Computed values

[r²SCAN] BaTiO3 (space group P21/m): constant-volume heat capacity at 50 K = 25.0 J/(mol K), constant-volume heat capacity at 100 K = 49.0 J/(mol K), constant-volume heat capacity at 200 K = 80.0 J/(mol K), constant-volume heat capacity at 298 K = 97.0 J/(mol K), constant-volume heat capacity at 600 K = 116.0 J/(mol K), constant-volume heat capacity at 1000 K = 121.5 J/(mol K) [experimental value: BaTiO3 (tetragonal, P4mm): heat capacity 102 J/(mol K)]
[r²SCAN] rocksalt NaH: constant-volume heat capacity at 50 K = 6.6 J/(mol K), constant-volume heat capacity at 100 K = 16.8 J/(mol K), constant-volume heat capacity at 200 K = 26.2 J/(mol K), constant-volume heat capacity at 298 K = 33.4 J/(mol K), constant-volume heat capacity at 600 K = 44.0 J/(mol K), constant-volume heat capacity at 1000 K = 47.6 J/(mol K) [experimental value: heat capacity 36.39 J/(mol K) (298 K)]
[r2SCAN+U] V3Si2O8 (space group Pc): constant-volume heat capacity at 50 K = 13 J/(mol K), constant-volume heat capacity at 100 K = 60 J/(mol K), constant-volume heat capacity at 200 K = 156 J/(mol K), constant-volume heat capacity at 298 K = 216 J/(mol K), constant-volume heat capacity at 600 K = 287 J/(mol K), constant-volume heat capacity at 1000 K = 309 J/(mol K)
[r²SCAN] Ca3RuO6 (space group R-3): constant-volume heat capacity at 50 K = 21 J/(mol K), constant-volume heat capacity at 100 K = 76 J/(mol K), constant-volume heat capacity at 200 K = 159 J/(mol K), constant-volume heat capacity at 298 K = 199 J/(mol K), constant-volume heat capacity at 600 K = 235 J/(mol K), constant-volume heat capacity at 1000 K = 244 J/(mol K)
[r²SCAN] CaBi2O6 (space group P42/mnm): constant-volume heat capacity at 50 K = 34.2 J/(mol K), constant-volume heat capacity at 100 K = 81.9 J/(mol K), constant-volume heat capacity at 200 K = 146.7 J/(mol K), constant-volume heat capacity at 298 K = 180.0 J/(mol K), constant-volume heat capacity at 600 K = 211.5 J/(mol K), constant-volume heat capacity at 1000 K = 219.6 J/(mol K)
[r²SCAN] ε-Ag3Sn (space group Pmmn): constant-volume heat capacity at 50 K = 58.8 J/(mol K), constant-volume heat capacity at 100 K = 86.0 J/(mol K), constant-volume heat capacity at 200 K = 96.0 J/(mol K), constant-volume heat capacity at 298 K = 98.0 J/(mol K), constant-volume heat capacity at 600 K = 99.2 J/(mol K), constant-volume heat capacity at 1000 K = 99.6 J/(mol K)
[r2SCAN+U] CoTa2O6 (space group P42/mnm): constant-volume heat capacity at 50 K = 27.0 J/(mol K), constant-volume heat capacity at 100 K = 70.2 J/(mol K), constant-volume heat capacity at 200 K = 135.9 J/(mol K), constant-volume heat capacity at 298 K = 171.0 J/(mol K), constant-volume heat capacity at 600 K = 207.0 J/(mol K), constant-volume heat capacity at 1000 K = 217.8 J/(mol K)
[r²SCAN] Nb2Pd3Se8 (space group Pbam): constant-volume heat capacity at 50 K = 92 J/(mol K), constant-volume heat capacity at 100 K = 203 J/(mol K), constant-volume heat capacity at 200 K = 283 J/(mol K), constant-volume heat capacity at 298 K = 304 J/(mol K), constant-volume heat capacity at 600 K = 318 J/(mol K), constant-volume heat capacity at 1000 K = 322 J/(mol K)